HSE06 gives Mg2CdS3 (Fdd2) a theoretical minimum direct band gap of 3.57 eV and a theoretical electronic band gap Eg with SOC included of 3.55 eV.
r2SCAN+U gives RaCo3V2O8(OH)2 (R-3m) an E_above_hull of 0.0 meV atom⁻¹, a calculated density of 5.13 g/cm3 and a SOC-corrected formation energy of -2.013 eV/atom.
r2SCAN gives SrRh3C (Pm-3m) a net spin moment of 0.11 μB per atom.
r2SCAN+rVV10 predicts that amorphous Ga39Zn39In22 oxide (remark: a learned potential made the glass; this method failed its lab check; its conductivities tend to be low) has an Allen–Feldman thermal conductivity κAF at T = 100 K of 0.458 W m-1 K-1, an Allen–Feldman thermal conductivity κAF at T = 150 K of 0.588 W m-1 K-1, an Allen–Feldman thermal conductivity κAF at T = 200 K of 0.674 W m-1 K-1, an Allen–Feldman thermal conductivity κAF at T = 250 K of 0.733 W m-1 K-1, an Allen–Feldman thermal conductivity κAF at T = 400 K of 0.823 W m-1 K-1 and an Allen–Feldman thermal conductivity κAF at T = 500 K of 0.850 W m-1 K-1.